{"formula": "4H-SiC", "case": "fluorine substituting for carbon complexed with vanadium substituting for silicon", "xc": "r2SCAN meta-GGA", "transition level above valence band (+3/+2) [eV]": 0.14, "transition level above valence band (+2/0) [eV]": 1.12, "transition level above valence band (0/-1) [eV]": 2.23}
{"formula": "TaH2", "sg": "Fm-3m, No. 225", "xc": "r2SCAN meta-GGA", "volume [Å³/atom]": 7.7}
{"formula": "UIr2Si2", "sg": "I4/mmm", "xc": "DFT (PBEsol)", "theoretical band gap [eV]": 0.00, "experiment": "UIr2Si2 (CaBe2Ge2 type, P4/nmm): band gap 0 eV (a metal, no gap)"}
{"formula": "ZrNi2Ga5", "sg": "I4/mmm, No. 139", "xc": "r2SCAN meta-GGA", "nearest neighbours (Ni–Ga) [Å]": 2.39, "nearest neighbours (Zr–Ga) [Å]": 2.82}
{"formula": "MgRhAuZn", "sg": "Pmmm, No. 47", "xc": "r2SCAN meta-GGA", "mean interband ε2 from 800 to 2500 nm": 29}
{"formula": "Ti2OF5", "sg": "P3221, No. 154", "xc": "r2SCAN+U", "electron effective mass [m_e]": 2.60}
{"formula": "CuAuSn", "sg": "I4/mmm, No. 139", "xc": "r2SCAN meta-GGA", "vibrational free energy (50 K) [meV/atom]": 17, "vibrational free energy (100 K) [meV/atom]": 9, "vibrational free energy (200 K) [meV/atom]": -21, "vibrational free energy (298 K) [meV/atom]": -64, "vibrational free energy (600 K) [meV/atom]": -238, "vibrational free energy (1000 K) [meV/atom]": -529}
{"formula": "amorphous Al61Mg23Ca16 oxynitride with 47% N", "xc": "r2SCAN+rVV10", "remark": "a learned potential made the glass", "harmonic heat capacity (500 K) [J/(g K)]": 0.986, "harmonic heat capacity (600 K) [J/(g K)]": 1.03}
{"formula": "CsYMnBr6", "sg": "P312, No. 149", "case": "(11-20) surface, slab thickness = 7.0 Å", "xc": "r2SCAN+rVV10", "magnetic moment [μB/atom]": 0.56}
{"formula": "Na4LiNi5O10", "sg": "C2/m, No. 12", "xc": "r2SCAN+U", "energy above hull [meV/atom]": 13, "density [g/cm³]": 4.78}
{"formula": "Zn2Ti3O8", "sg": "P-1, No. 2", "case": "(0 0 1) surface", "xc": "r2SCAN meta-GGA", "surface ionization energy [eV]": 7.01}
{"formula": "Sr3InAlSn2", "sg": "Imm2, No. 44", "xc": "r2SCAN meta-GGA", "resistivity times mean free path along worst axis [×10⁻¹⁶ Ω m²]": 271}
{"formula": "Zr2TiZn3", "case": "film, in (101) orientation,, ~12 Å thick ({310} of the parent cubic lattice)", "xc": "HSE06 hybrid DFT", "density of states within about 0.2 eV of the Fermi level [states/eV per atom]": 0.661}
{"formula": "CdNpTiO6", "sg": "P-31c", "xc": "r2SCAN meta-GGA", "site moments (Np) [μB]": 1.01, "site moments (O) [μB]": -0.04}
{"formula": "BiAlCl6", "sg": "P21/c, No. 14", "xc": "r2SCAN+rVV10", "bulk modulus [GPa]": 11}
{"formula": "Hf3Ti2Ir3", "sg": "P63/mcm, No. 193", "xc": "r2SCAN meta-GGA", "volume [Å³/atom]": 17.5}
{"formula": "YF3", "sg": "P63/m, No. 176", "case": "point defect Cu_i", "xc": "r2SCAN with HSE06 band edges", "remark": "further charges may be stable", "emission width at 300 K (electron capture at charge +2) [eV]": 0.83}
{"formula": "HgThCl6", "sg": "R-3, No. 148", "xc": "r2SCAN+rVV10", "electron mass (in the ab plane) [m_e]": 1.8, "electron mass (along c) [m_e]": 1.1}
{"formula": "MgPd6Zn5", "sg": "Cmmm, No. 65", "xc": "r2SCAN meta-GGA", "permittivity at 633 nm (ε1)": -6.9, "permittivity at 633 nm (ε2)": 10}
{"formula": "Bi6TiV2O16", "sg": "C2", "xc": "r2SCAN meta-GGA", "remark": "signs depend on the cell's orientation", "Pockels coefficient (r32) [pm/V]": 5.01, "Pockels coefficient (r43) [pm/V]": 4.90, "Pockels coefficient (r61) [pm/V]": 3.41, "Pockels coefficient (r22) [pm/V]": 2.70, "Pockels coefficient (r63) [pm/V]": 2.47, "Pockels coefficient (r12) [pm/V]": -1.74}
{"formula": "hexagonal MoTe2(0001)/CuGaS2(101) interface", "xc": "r2SCAN+rVV10", "work of separation [J/m²]": 0.30, "shortest distance across [Å]": 2.62, "interface dipole [eV]": -0.56}
{"formula": "Te5Br2", "sg": "C2/c", "xc": "r2SCAN+rVV10", "field gradient Vzz (Br) [×10²¹ V/m²]": -20.9, "field gradient's asymmetry (Br)": 0.66, "quadrupole coupling size (Br) [MHz]": 156, "highest NQR line (Br) [MHz]": 83.5}
{"formula": "MgSb2Te4", "sg": "R-3m, No. 166", "xc": "r2SCAN+rVV10", "remark": "without LO-TO splitting", "highest zone-center phonon [cm-1]": 221}
{"formula": "Zr5Sn3C", "sg": "P63/mcm, No. 193", "xc": "r2SCAN meta-GGA", "resistivity times mean free path along worst axis [×10⁻¹⁶ Ω m²]": 31.7}
{"formula": "AgGaTeS", "sg": "Cc, No. 9", "xc": "HSE06 hybrid DFT", "formation energy [eV/atom]": -0.49}
{"formula": "SrCa4P8", "sg": "C2/m, No. 12", "xc": "HSE06 hybrid DFT", "theoretical least direct gap [eV]": 1.87, "theoretical band gap with spin-orbit coupling [eV]": 1.86}
{"formula": "PaOsSb3", "sg": "Pbcm, No. 57", "xc": "r2SCAN meta-GGA", "largest atomic moment [μB]": 0.45, "magnetisation [T]": 0.00, "size of the spin polarisation at Fermi level [%]": 0.00, "lead of parallel spins over the best other order [meV per magnetic atom]": -9}
{"formula": "BaCaGa4O8", "sg": "Imm2, No. 44", "case": "temp. 300 K", "xc": "r2SCAN meta-GGA", "median free path (heat carriers) [nm]": 23, "median speed (heat carriers) [km/s]": 2.6, "median lifetime (heat carriers) [ps]": 8.3}
{"formula": "CuSbTe2", "sg": "Pnma, No. 62", "xc": "vdW-DF2", "hole mass (harmonic mean over directions) [m_e]": 0.730}
{"formula": "La2Au", "sg": "R-3m, No. 166", "xc": "revTPSS", "remark": "doubtful: it includes the strain energy of another functional's geometry", "formation energy [eV/atom]": -0.28}
{"formula": "AlBN2", "sg": "R3m", "case": "(11-20) surface, 5.7 Å film", "xc": "GW (G0W0 from r2SCAN)", "theoretical band gap [eV]": 4.79}
{"formula": "SrCN2", "sg": "I4/mcm, No. 140", "xc": "r2SCANh", "theoretical band gap [eV]": 4.23}